Task: estimate the r²SCAN+rVV10 result for the InSeTe2 (001) surface (P2_1/m, no. 11) (outermost layer Te, subsurface Te and In).
Answer: E_cleav 25.9 meV Å⁻² and mean in-plane tensile surface stress 0.1 N/m

Task: estimate the r²SCAN+rVV10 result for the Bi3S2Te (0001) surface (P-3m1, no. 164) (outermost layer S, subsurface Bi).
Answer: E_cleav 18.2 meV Å⁻² and mean in-plane tensile surface stress 0.2 N/m

Task: estimate the r²SCAN+rVV10 result for the (0001) surface of SnSb2Te4 (R-3m) (ending in Te over Sb).
Answer: E_cleav 20.2 meV Å⁻² and mean in-plane tensile surface stress 0.2 N/m